[GW (G0W0@PBE)] GaAlN₂ (P3m1, trigonal), (0001) biaxial strain, ε∥ = +3%, ε⊥ = 0: calculated band gap Eg = 3.75 eV
[HSE] MgCoH3 (R-3c): HSE06 band gap = 3.53 eV
[r2SCAN+rVV10] Al₄CrO₅(OH)₅ (Cm, monoclinic): largest atomic magnetic moment = 2.40 Bohr magnetons, magnetization = 0.00 T, energy by which FM order is favored over the best competing order = -2 meV per magnetic atom
[r²SCAN] LiRh2P (Fm-3m): volumetric mass density = 8.69 g cm⁻³, formation energy with respect to competing phases = 39 meV atom⁻¹, cohesive energy = 4.66 eV atom⁻¹, electronic DOS g(EF) = 0.33 per eV per atom
[GGA-PBEsol] RuIrAgMo (P3m1, trigonal): lowest zone-center optical phonon frequency (negative if imaginary) = 66.85 1/cm, phonon contribution to the basal-plane electrical resistivity at 300 K = 12.19 uOhm cm, phonon resistivity ρph parallel to c at T = 300 K = 27.37 uOhm cm, total EPC strength λ = 0.496, electron mean free path at 300 K = 5.897 nm
[HSE] half-Heusler LiCdAs: calculated minimum direct energy gap = 0.74 eV
[DFT-LDA] calcite-type GaBO₃, +1% biaxial strain parallel to (101̄0): calculated smallest direct gap = 3.947 eV
[PBEsol with the coupling to phonons] LiLu₂Te₃ (Immm, orthorhombic): electronic specific heat coefficient γ = 6.06 mJ/(mol K²)
[DFT-LDA] Li₈SnO₆ (R3̄, rhombohedral): CBM effective mass = 0.64 mₑ
[SevenNet-l3i5+D3(BJ) (machine-learned potential)] Sr2TiPbO6 (I4/m): heat of formation = -2.50 eV atom⁻¹
[PBE+D3(BJ)] 6H-CdI2 (P-3m1), sheet, 2 layers: cleavage energy Ecl = 0.23 J/m^2
[r2SCAN+rVV10] BaBe₂Sb₂ (P3̄m1, trigonal): heat of formation = -0.41 eV atom⁻¹
[r²SCAN] RbO₃ (I4/mcm, tetragonal): largest atomic magnetic moment = 0.30 Bohr magnetons, magnetization = 0.00 T, energy by which FM order is favored over the best competing order = -1 meV per magnetic atom
[GGA-PBE] Ho₂ReOsB₄ (Pmn2₁, orthorhombic): bulk modulus = 209 GPa
[HSE06+D3] GaH₂(NH₂) (Amm2, orthorhombic): atomic volume = 9.9 Å³/atom
[r2SCAN, of the electrons alone, at long wavelengths] ReO3-type UO₃: birefringence magnitude = 0.000, index of refraction (n) = 2.411